{"compound": "monoclinic Ca₂MnIr₂", "space_group": "C2/c", "method": "DFT-r2SCAN", "average volume of calcium atoms by Bader partitioning [Å³]": 13.8, "average volume of manganese atoms by Bader partitioning [Å³]": 17.0, "average volume of iridium atoms by Bader partitioning [Å³]": 29.8}
{"compound": "rhombohedral PbMg₃Cl₈", "space_group": "R-3m", "method": "r2SCAN+rVV10", "basal-plane hole effective mass [mₑ]": 1.2, "hole mass parallel to the c-axis [mₑ]": 7.6}
{"compound": "orthorhombic MoMnC", "space_group": "Pmn2₁", "system": "double counting: fixed, bands: r2scan, kelvin: 600", "method": "r2SCAN+DMFT at 600 K with a fixed double counting", "magnetic-ion contribution to the states at the poorer edge of the DMFT gap (0 if there is no gap or a wide band sets it) [%]": 0.00}
{"compound": "Rb2HgTe", "space_group": "Fm-3m", "method": "r2SCAN+rVV10", "convex hull distance ΔE_hull [meV/atom]": 6, "cohesive energy [eV per atom]": 2.12, "theoretical density [g/cm³]": 5.39, "formation enthalpy with spin-orbit coupling [eV per atom]": -0.878}
{"compound": "monoclinic Ba₃Ag₂Si₂", "space_group": "C2/m", "method": "DFT-r2SCAN", "bulk modulus [GPa]": 32}
{"compound": "tetragonal Gd₂RhGa₄Ge₂", "space_group": "I4/mmm", "method": "DFT-r2SCAN", "shortest Rh–Ga bond length [Å]": 2.51, "shortest Ga–Ge bond length [Å]": 2.86, "shortest Gd–Ge bond length [Å]": 2.98}
{"compound": "cubic Sc₂GeSe₄", "space_group": "Fd-3m", "system": "nitrogen-on-selenium substitution, Δμ at the growth limit of lowest defect ΔHf", "method": "r2SCAN+rVV10 with HSE06 band edges", "formation energy E_f of the defect with charge 0 for a Fermi level at the top of the valence band [eV]": 1.78, "formation energy E_f of the defect with charge -1 for a Fermi level at the top of the valence band [eV]": 1.80}
{"compound": "monoclinic KAgB₂O₄", "space_group": "Cm", "method": "DFT-PBEsol", "θD^el [K]": 292.4}
{"compound": "rhombohedral Sc₃Ti₃N₅", "space_group": "R3m", "system": "dilute-limit O incorporation", "method": "DFT-r2SCAN", "enthalpy of solution of O substituting for N [eV]": -6.33, "heat of solution of oxygen on the nitrogen sublattice at the solubility limit [eV]": 0.17, "ΔV per O-for-N substitution [Å³]": -1.2}
{"compound": "orthorhombic Cu₈Au₄Ga", "space_group": "Pmm2", "method": "DFT-r2SCAN", "real permittivity ε′ at 633 nm": -13, "imaginary relative permittivity (2nk) at 633 nm": 11}
{"compound": "rhombohedral K₂Pd(IO₃)₆", "space_group": "R-3", "method": "DFT-r2SCAN", "magnitude of e²qQ/h at the I site [MHz]": 927, "maximum iodine nuclear quadrupole resonance (NQR) frequency [MHz]": 273}
{"compound": "tetragonal VCu₄Au₅", "space_group": "P4/mmm", "method": "DFT-r2SCAN", "3d-projected local density of states at the Fermi level per eV per vanadium atom": 1.09, "3d-projected local density of states at the Fermi level per eV per copper atom": 0.095, "5d-projected local density of states at the Fermi level per eV per gold atom": 0.097}
{"compound": "tetragonal Ag₂CdSnS₄", "space_group": "I-42m", "system": "negative charge carriers (e⁻)", "method": "HSE06+SOC", "Seebeck coefficient at 900 K and a carrier concentration of 1e+18 cm⁻³ [μV K⁻¹]": -418, "Seebeck coefficient at 900 K and a carrier concentration of 1e+19 cm⁻³ [μV K⁻¹]": -228, "Seebeck coefficient at 900 K and a carrier concentration of 1e+20 cm⁻³ [μV K⁻¹]": -85}
{"compound": "La2IrPt", "space_group": "P21/m", "method": "DFT-r2SCAN", "N(EF) [per eV per atom]": 0.48}
{"compound": "triclinic V₅W₃O₂₀", "space_group": "P1", "system": "neutral vacant tungsten site, under W-rich growth conditions, 1a site at x = 0.99, y = 0.5, z = 0.5", "method": "r2SCAN+U", "variation of the total magnetic moment [μB]": -6}
{"compound": "AlSnSe2", "space_group": "I4/mcm", "method": "r2SCAN+rVV10", "remark": "metallic, and in good metals electrons carry most of the heat", "Pugh's ductility index (B/G)": 2.72, "vl [km/s]": 3.51, "transverse acoustic velocity [km/s]": 1.74, "vm [km/s]": 1.95, "ΘD [K]": 196, "minimum lattice thermal conductivity [W/(m K)]": 0.44}
{"compound": "monoclinic Ca₂Rh₂Sb", "space_group": "C2/c", "method": "DFT-r2SCAN", "3d-projected local density of states at the Fermi level per eV per calcium atom": 0.11, "4d-projected local density of states at the Fermi level per eV per rhodium atom": 0.25, "5s-projected local density of states at the Fermi level per eV per antimony atom": 0.030, "5p-projected local density of states at the Fermi level per eV per antimony atom": 0.20}
{"compound": "SnGe3Te4", "space_group": "R3m", "method": "Meep, on r2SCAN+rVV10 with the gap of HSE06", "wire grid polarizer contrast ratio at 193 nm [dB]": 11.8, "WGP transmission T (λ = 193 nm) [%]": 28}
{"compound": "rhombohedral CuGeAsTe", "space_group": "R3m", "system": "(01-12) slab, outermost layer CuGe, subsurface AsTe", "method": "r2SCAN+rVV10", "work function [eV]": 5.1}
{"compound": "cubic K₂NbAsO₆", "space_group": "Fm-3m", "method": "vdW-DF3-opt1", "atomic volume [Å³/atom]": 11}
{"compound": "GeSe(100) (Pnma)/TiS₂(0001) (P-3m1) junction", "method": "r2SCAN+rVV10", "W_sep [J/m²]": 0.398, "minimum distance across the interface d_min [Å]": 3.22, "interfacial dipole energy [eV]": -1.01}
{"compound": "monoclinic Sr₉Ti₆O₂₀(O₂)", "space_group": "P2/m", "method": "r2SCAN+U", "theoretical density [g/cm³]": 4.67}
{"compound": "monoclinic C₆H₃Cl₂NO₂", "space_group": "P2₁/m", "system": "pressurized to 2 GPa", "method": "AM05", "harmonic mean of the directional hole effective masses [mₑ]": 3.634}
{"compound": "tetragonal CaAu₃Si", "space_group": "P4/nmm", "method": "DFT-r2SCAN", "abs. cross section per particle volume (small sphere in water, 400–700 nm) [μm²/μm³]": 26, "abs. cross section per particle volume (small sphere in water, 700–1350 nm) [μm²/μm³]": 6.0}
{"compound": "TiO₂(112) (I4₁/amd)/GaP(110) (F-43m) interface, fit 2", "method": "r2SCAN+rVV10 with HSE06 band edges", "VBO (TiO₂ relative to GaP) [eV]": -3.01, "CBO (TiO₂ relative to GaP) [eV]": -1.63}
{"compound": "SrTiO₃(100) (Pm-3m)/Ba₂ZrO₄(001) (I4/mmm) junction", "method": "r2SCAN+rVV10", "W_sep [J/m²]": 1.21, "minimum distance across the interface d_min [Å]": 1.86}
{"compound": "amorphous ZrO2", "system": "interstitial Cl, mean over sites", "method": "DFT-HSE06", "remark": "this method missed its lab check; a learned potential made the glass; only 2 of 6 sites gave a value", "vertical CTL (0 → +1) depth from the CBM [eV]": 5.32, "vertical (Franck–Condon) -1 → 0 transition level above the VBM [eV]": 0.23, "vertical CTL (-1 → 0) depth from the CBM [eV]": 5.02}
{"compound": "orthorhombic ErCr₆Ge₆", "space_group": "Amm2", "method": "DFT-r2SCAN", "N(EF) [per eV per atom]": 0.31}
{"compound": "tetragonal La₈Bi₅Sb", "space_group": "I-4", "method": "r2SCAN+rVV10", "average volume of lanthanum atoms by Bader partitioning [Å³]": 26.6, "average volume of bismuth atoms by Bader partitioning [Å³]": 44.0, "average volume of antimony atoms by Bader partitioning [Å³]": 42.6}
{"compound": "monoclinic Mn(VO)₂(PO₄)₂", "space_group": "P2₁/c", "method": "r2SCAN+U shifted to the HSE06 gap", "refractive index in the long-wavelength limit": 1.94, "electronic part of the relative permittivity (εel)": 3.75, "refractive index at 589 nm": 2.01, "birefringence in the long-wavelength limit": 0.281, "birefringence Δn at 589 nm": 0.354, "Abbe value": 15}
{"compound": "Gd3Al5O12", "space_group": "Ia-3d", "method": "PET-OMat-S (machine-learned potential)", "polycrystalline longitudinal sound velocity [km/s]": 7.088, "speed of sound (shear waves, polycrystal) [km/s]": 4.047, "θD^el [K]": 595.5}
{"compound": "monoclinic SbS₂", "space_group": "C2/m", "method": "r2SCAN+rVV10 shifted to the HSE06 gap", "computed absorption onset relative to the band gap [eV]": 0.05, "direct absorption onset at α = 10 μm⁻¹ [eV]": 2.16, "optical absorption coefficient for vertical transitions at a wavelength of 589 nm [per μm]": 8.4, "limiting efficiency of a 0.5-micrometre-thick solar cell based on the direct absorption spectrum [%]": 31.4}